Calculated properties

MnPd2 (001) surface in Pnma, terminated by Pd over Mn by r2SCAN -> vertical relaxation of surface palladium (negative towards the centre of the slab) -0.10 Å
antimony trisulfide (001) surface in P-1, terminated by S over S and Sb by r2SCAN+rVV10 -> vertical relaxation of surface sulfur (negative towards the centre of the slab) -0.05 Å
InGa2N3 (100) surface in Cmc2_1, terminated by N over Ga by r2SCAN -> vertical relaxation of surface nitrogen (negative towards the centre of the slab) -0.02 Å
Ba2LaRuO6 in C2/m, (001) surface, ending in half a plane of La over O by r2SCAN -> vertical relaxation of surface lanthanum (negative towards the centre of the slab) -0.21 Å
Nd3Au3Bi4 in I-43d, (100) surface, ending in half a plane of Nd2Au2 over 2 Bi by r2SCAN+rVV10 -> vertical relaxation of surface neodymium (negative towards the centre of the slab) -0.46 Å, vertical relaxation of surface gold (negative towards the centre of the slab) -0.62 Å
Sr2Cu(PO4)2 (310) surface in C2/m, terminated by 2 O over O by r2SCAN -> vertical relaxation of surface oxygen (negative towards the centre of the slab) 0.00 Å
tantalum pentoxide (100) surface in C2/m, terminated by O over TaO by r2SCAN -> vertical relaxation of surface oxygen (negative towards the centre of the slab) -0.16 Å
barium calcium tungstate (101) surface in I4/m, terminated by a half layer of Ca over BaO by r2SCAN -> vertical relaxation of surface calcium (negative towards the centre of the slab) -0.24 Å
Yb2O2(CN2) in P-3m1, (0001) surface, ending in O over Yb by r2SCAN -> vertical relaxation of surface oxygen (negative towards the centre of the slab) 0.04 Å
BaAg2MgV2O8 (10-10) surface in P-3, terminated by O (out of AgVO2) over AgVO (out of AgVO2) and O by r2SCAN -> vertical relaxation of surface oxygen (negative towards the centre of the slab) -0.60 Å
WSiO5 (110) surface in C2/c, terminated by Si over 2 O by r2SCAN -> vertical relaxation of surface silicon (negative towards the centre of the slab) -1.10 Å
CoCO3 in R-3c, (10-10) surface, ending in O over CoCO by r2SCAN+U -> vertical relaxation of surface oxygen (negative towards the centre of the slab) -0.03 Å